Calculated properties

Calculations on C6H4AgN3O3 (P-1, No. 2) with r2SCAN+rVV10 yield a modulus of rigidity (G) of 14.2 GPa, a Young's modulus of 36.6 GPa, a Poisson's ratio ν of 0.29, a ρ_calc of 2.79 g/cm^3, a bulk modulus of 24.3 GPa and a universal anisotropy of 5.6. With DFT-r2SCAN, we obtain for BaIn4 (P-1, No. 2) a modulus of rigidity (G) of 17.5 GPa, a Young's modulus of 45.5 GPa, a Poisson's ratio ν of 0.30, a ρ_calc of 6.62 g/cm^3 and a bulk modulus of 35.9 GPa. Calculations on Pt3Bi4S2 (P31m) with r2SCAN+rVV10 yield a modulus of rigidity (G) of 20 GPa and a Young's modulus of 55 GPa. With DFT-r2SCAN, we obtain for TaAlB (Cmcm, No. 63) a modulus of rigidity (G) of 140 GPa and a Young's modulus of 344 GPa. With DFT-r2SCAN, we obtain for HfNbC (Pmn21, No. 31) a modulus of rigidity (G) of 108 GPa and a Young's modulus of 277 GPa. Calculations on V4W5Mo2 (C2/m) with DFT-r2SCAN yield a modulus of rigidity (G) of 100 GPa, a Young's modulus of 268 GPa, a Poisson's ratio ν of 0.33, a ρ_calc of 13.3 g/cm^3, a bulk modulus of 267 GPa and a universal anisotropy of 0.32. With DFT-r2SCAN, we obtain for BaAs8 (P-1) a modulus of rigidity (G) of 18 GPa and a Young's modulus of 46 GPa. Calculations on Y8Sn3AsTe4 (R-3m) with r2SCAN+rVV10 yield a modulus of rigidity (G) of 39.1 GPa, a Young's modulus of 96.9 GPa, a Poisson's ratio ν of 0.24, a ρ_calc of 5.90 g/cm^3, a bulk modulus of 62.1 GPa and a universal anisotropy of 0.96. With DFT-r2SCAN, we obtain for Zr2BiN (P63/mmc, No. 194) a modulus of rigidity (G) of 58 GPa and a Young's modulus of 153 GPa. Calculations on TlOsO3 (R-3, No. 148) with r2SCAN+rVV10 yield a modulus of rigidity (G) of 24 GPa and a Young's modulus of 61 GPa. With DFT-r2SCAN, we obtain for TaNb2Ge6 (C222) a modulus of rigidity (G) of 117 GPa and a Young's modulus of 282 GPa. Calculations on Mg3Ru2O9 (P-1, No. 2) with DFT-r2SCAN yield a modulus of rigidity (G) of 46 GPa and a Young's modulus of 119 GPa. With DFT-r2SCAN, we obtain for CaLu2Rh2GeSi2 (Cmcm, No. 63) a modulus of rigidity (G) of 66 GPa and a Young's modulus of 164 GPa. With DFT-r2SCAN, we obtain for TiTa4B10 (P6/mmm, No. 191) a modulus of rigidity (G) of 224 GPa and a Young's modulus of 539 GPa. With r2SCAN+rVV10, we obtain for BiF5 (Pnma, No. 62) a modulus of rigidity (G) of 15 GPa and a Young's modulus of 35 GPa. With DFT-r2SCAN, we obtain for LiMg5Ga3 (P63/mcm) a modulus of rigidity (G) of 17 GPa and a Young's modulus of 46 GPa. Calculations on C6H4Cl2CuN2S (P21/m, No. 11) with r2SCAN+rVV10 yield a modulus of rigidity (G) of 8.8 GPa, a Young's modulus of 23.2 GPa, a Poisson's ratio ν of 0.31, a ρ_calc of 2.29 g/cm^3, a bulk modulus of 18.7 GPa and a universal anisotropy of 3.6. Calculations on cubic perovskite BaThO3 with DFT-r2SCAN yield a modulus of rigidity (G) of 54 GPa and a Young's modulus of 140 GPa. Calculations on Hf2Nb2Zn (I4/mmm) with DFT-r2SCAN yield a modulus of rigidity (G) of 49.5 GPa, a Young's modulus of 132 GPa, a Poisson's ratio ν of 0.33, a ρ_calc of 10.8 g/cm^3, a bulk modulus of 131 GPa and a universal anisotropy of 0.08. Calculations on CaScBi (P4/nmm, No. 129) with DFT-r2SCAN yield a modulus of rigidity (G) of 30 GPa and a Young's modulus of 74 GPa. With DFT-r2SCAN, we obtain for K3Sm(PO4)2 (P21/m, No. 11) a modulus of rigidity (G) of 30.1 GPa, a Young's modulus of 77.2 GPa, a Poisson's ratio ν of 0.28, a ρ_calc of 3.84 g/cm^3, a bulk modulus of 57.7 GPa and a universal anisotropy of 0.67. Calculations on LaScGa (P4/nmm, No. 129) with DFT-r2SCAN yield a modulus of rigidity (G) of 21.6 GPa, a Young's modulus of 57.2 GPa, a Poisson's ratio ν of 0.32, a ρ_calc of 5.24 g/cm^3, a bulk modulus of 53.8 GPa and a universal anisotropy of 1.6. With DFT-r2SCAN, we obtain for Pd2HfSb (P63/mmc, No. 194) a modulus of rigidity (G) of 38.2 GPa, a Young's modulus of 106 GPa, a Poisson's ratio ν of 0.38, a ρ_calc of 11.5 g/cm^3, a bulk modulus of 150 GPa and a universal anisotropy of 0.34. With DFT-r2SCAN, we obtain for K2TaWO6 (Fm-3m, No. 225) a modulus of rigidity (G) of 135 GPa and a Young's modulus of 336 GPa.